Formula & Space group & System & Functional & Remark & Result \\
\hline
orthorhombic LiZn(CO₃)(OH) & Pmn2₁ & - & r²SCAN & signs depend on the cell's orientation & piezoelectric strain coefficient (d15) -8.3 pC/N; piezoelectric strain coefficient (d24) -10.4 pC/N; piezoelectric strain coefficient (d31) 3.3 pC/N; piezoelectric strain coefficient (d32) -6.6 pC/N; piezoelectric strain coefficient (d33) 0.7 pC/N \\
orthorhombic SrRh₂Zn₃ intermetallic & Cmcm & - & r²SCAN & - & colour CIELAB (L*) 79; colour CIELAB (a*) -2; colour CIELAB (b*) 7; colour CIELAB (C*) 7 \\
monoclinic SrLaGa₂ intermetallic & P2₁/m & - & r²SCAN & - & wavelength (dip in reflectance) 650 nm; reflectance (dip in reflectance) 45 % \\
monoclinic strontium uranium zirconium nitride (Sr₃UZr₂N₆) & C2/m & - & r²SCAN & - & largest spin moment within a sphere 0.89 μB \\
tetragonal YIr₂Al₉ intermetallic & I4₁/amd & - & r²SCAN & - & plasma frequency 2.28 eV; rms Fermi velocity 2.97 ×10⁵ m/s; resistivity times mean free path 31.7 ×10⁻¹⁶ Ω m²; lowest plasma frequency 1.97 eV; highest plasma frequency 2.81 eV; resistivity times mean free path along best axis 21.5 ×10⁻¹⁶ Ω m² \\
Fr3Y(AsO4)2 & P-3m1 & - & r²SCAN & - & energy above hull 0.0 meV/atom; density 6.23 g/cm³; formation energy with spin-orbit coupling -2.165 eV/atom \\
tetragonal zinc vanadium nitride (ZnVN₂) & I4̄2d & double counting: fixed, bands: pbesol, kelvin: 600 & PBEsol+DMFT at 600 K with a fixed double counting & - & magnetic ions' share of the states at the poorer edge of the gap by DMFT, taken as 0 if there is no gap or a wide band sets it 0.00 % \\
TiMoF6 & C2/m & - & r²SCAN+U shifted to the HSE06 gap & - & onset of direct absorption at 1 per μm 4.78 eV; theoretical onset above band gap 1.71 eV; onset of direct absorption at 10 per μm 4.82 eV; direct absorption at 589 nm 0.00 per μm; efficiency of an ideal solar cell 0.5 μm thick by direct absorption 0.3 % \\
orthorhombic ZnWO₃F₂ & Cmcm & W-on-Zn antisite defect & DD-RSH-CAM & further charges may be stable & transition level above valence band (+4/+3) 3.40 eV; transition level below conduction band (+4/+3) 3.41 eV; transition level above valence band (+3/+2) 4.32 eV; transition level below conduction band (+3/+2) 2.48 eV; transition level above valence band (+2/+1) 4.63 eV; transition level below conduction band (+2/+1) 2.18 eV \\
Ba2LaS3 & P-3m1 & - & r²SCAN+rVV10 & - & absorption of a small sphere in water (400 to 700 nm) 5.5 μm²/μm³; absorption of a small sphere in water (700 to 1350 nm) 25 μm²/μm³ \\
trigonal titanium vanadium oxide (Ti₂V₄O₉) & P3̄c1 & temperature: 300, mass of: Ti, mass: 178.5 & Boltzmann equation in the hybrid HSE06, with Ti's mass set to 178.5 & without scattering by spins & lattice thermal conductivity along b at 300 K by the Boltzmann equation in HSE06, with one element's mass changed 10.04 W/(m K); lattice thermal conductivity along c at 300 K by the Boltzmann equation in HSE06, with one element's mass changed 9.16 W/(m K) \\
Sn3Ge2Si7 & P3m1 & +2% biaxial strain in the (11-20) plane & GGA-PBEsol & - & theoretical band gap 0.0 eV \\
diamond cubic Si & - & - & r²SCAN & - & mean Bader basin volume (Si) 20.2 Å³ \\
Ta2WGa2 & P4/mbm & - & r²SCAN & - & states at the Fermi level per eV per atom of its element (Ta 5d) 0.35; states at the Fermi level per eV per atom of its element (W 5d) 0.46; states at the Fermi level per eV per atom of its element (Ga 4s) 0.004; states at the Fermi level per eV per atom of its element (Ga 4p) 0.067 \\
tetragonal ScMg₁₄Ag intermetallic & P4/mmm & - & r²SCAN & - & formation energy 0.0 eV/atom \\
rhombohedral Nb₃Mo₃AlSn intermetallic & R3 & - & r²SCAN+rVV10 & - & formation energy -0.2 eV/atom \\
RbCr3S5 & C2/m & at 300 K & r²SCAN & - & frequency below which heat is carried (50%) 85 cm-1; frequency below which heat is carried (90%) 186 cm-1 \\
Mn3Rh4Sn & I4/mmm & - & r²SCAN & - & wavelength (dip in reflectance) 420 nm; reflectance (dip in reflectance) 40 % \\
orthorhombic Sc₂Hg₃In₃ intermetallic & Pmmm & - & r²SCAN+rVV10 & - & formation energy -0.4 eV/atom \\
tetragonal copper nickel oxide (Cu₂NiO₄) & I4₁/a & - & HSE & - & theoretical least direct gap 2.03 eV \\
triclinic C₃₀H₂₄N₄O₂ & P1 & - & r²SCAN+rVV10 shifted to the HSE06 gap & - & refractive index at long wavelengths 1.87; electronic permittivity 3.51; refractive index at 589 nm 1.98; birefringence at long wavelengths 0.443; birefringence at 589 nm 0.614; Abbe number 8.2 \\
monoclinic silver palladium oxide (AgPdO₂) & P2/m & - & r²SCAN & - & energy above hull 0.0 meV/atom; cohesive energy 3.60 eV/atom; density 7.75 g/cm³ \\
orthorhombic magnesium vanadium oxide (MgV₂O₅) & Cmcm & +3.38% [001]/[100] shear strain & PET-OMat-S (machine-learned potential) & - & energy relative to the unstrained cell 3.885 meV/atom; shear stress 2.745 GPa \\
NaCuNpSe3 & Cmcm & - & r²SCAN & - & field gradient Vzz (Na) -0.25 ×10²¹ V/m²; field gradient's asymmetry (Na) 0.79; quadrupole coupling size (Na) 0.639 MHz; highest NQR line (Na) 0.351 MHz; field gradient Vzz (Cu) -0.49 ×10²¹ V/m²; field gradient's asymmetry (Cu) 0.72 \\
trigonal BiB₂O₄(OH) & P3₁ & at a temperature of 300 K & r²SCAN & - & median free path (heat carriers) 2.2 nm; median speed (heat carriers) 2.0 km/s; median lifetime (heat carriers) 1.0 ps \\
monoclinic C₄H₁₄Li₂O₁₂P₄ & C2/c & conduction electrons & HSE06 + spin-orbit coupling & - & highest power factor over relaxation time (300 K) 3.6 ×10¹⁰ W/(m K² s); highest power factor over relaxation time (600 K) 9.8 ×10¹⁰ W/(m K² s); highest power factor over relaxation time (900 K) 16 ×10¹⁰ W/(m K² s) \\
monoclinic BiAsSe₃ & P2₁/m & conduction electrons & r²SCAN + spin-orbit coupling & The undoped crystal's own electrons and holes change the coefficient by 10 μV/K or more up to 10¹⁹ per cm³ at 600 K and up to 10²⁰ at 900 K, and the second set's often at heavier doping and lower temperature too. Those values hang on the gap, and on giving electrons and holes the same relaxation time. r2SCAN usually makes a gap too narrow. HSE06 gives these bands a gap of 0.67 eV & Seebeck coefficient at 300 K (doping 1e+18 per cm³) -397 μV/K; Seebeck coefficient at 300 K (doping 1e+19 per cm³) -212 μV/K; Seebeck coefficient at 300 K (doping 1e+20 per cm³) -96 μV/K; Seebeck coefficient at 300 K (doping 1e+21 per cm³) -46 μV/K \\
orthorhombic Cu₅ZnAl intermetallic & Cmcm & - & r²SCAN & - & theoretical band gap 0.0 eV \\
rhombohedral LaRh₂Pt intermetallic & R3̄m & - & r²SCAN & - & states at Fermi level with spin-orbit coupling 0.51 per eV per atom; cohesive energy with spin-orbit coupling 5.62 eV/atom \\
monoclinic zirconium chromium tungsten nitride (Zr₂CrWN₄) & C2/m & - & LDA & - & density of states within about 0.2 eV of the Fermi level 0.308 states/eV per atom; spin polarisation near the Fermi level 14.70 %; largest spin moment on one atom 2.356 μB \\
rhombohedral ordered AlP₀.₅As₀.₅ & R3 & Si-for-P substitution (site 1 of 2), sublattice concentration 1/8 & r²SCAN & - & lattice constant a 9.684 Å; lattice constant c 11.90 Å; mean distance from the doped site to its 4 nearest neighbours 2.483 Å; change in volume per atom 0.305 % \\
monoclinic strontium calcium indium antimonide (Sr₂CaIn₂Sb₄) & C2/m & - & r²SCAN & - & volume 33 Å³/atom \\